Simulation summary

1. MgAl2Te4 in I-4, temperature: 300: PBEsol κ_L in the highest-conductivity direction (BTE, PBEsol, 300 K) 3.96 W/(m·K), average lattice thermal conductivity of the isotopically pure crystal at 300 K (BTE, PBEsol) 3.42 W/(m·K), PBEsol-BTE ratio of four-phonon to total scattering for heat-transporting modes at T = 300 K 10.1 %, MFP above which phonons contribute half of κ_L at 300 K from the Boltzmann transport equation with PBEsol 52.5 nm, κ_lat (a axis, 300 K, PBEsol BTE) 3.04 W/(m·K), κ_L along b at 300 K (BTE, PBEsol) 3.04 W/(m·K)